Simulation summary

compound; symmetry; functional; result
PbCuO2Cl; Cmcm; DFT-r2SCAN; "unit cell volume 357.4 Å³; number of formula units Z 4"
HfWB3; Cmcm; DFT-r2SCAN; unit cell volume (Z = 4) 200.4 Å³
CaZrB4; P6/mmm; DFT-PBEsol; "unit cell volume (6 atoms) 65.88 Å³; volume per atom 10.98 Å³"
CoHf2Se6; P-31m; r2SCAN+rVV10; "unit cell volume 208.8 Å³; number of formula units Z 1"
LaLu2NO2; P-3m1; DFT-r2SCAN; "unit cell volume 86.07 Å³; number of atoms in the cell 6"
Ti6O; P-31m; DFT (LDA); "unit cell volume (Z = 1) 101.0 Å³; volume per atom 14.42 Å³"
CaAu4Sb; F-43m; DFT-r2SCAN; "unit cell volume 501.1 Å³; number of formula units Z 4"
Mn6PbGaC2; P4/mmm; DFT-PBE; "unit cell volume (10 atoms) 118.2 Å³; volume per atom 11.82 Å³"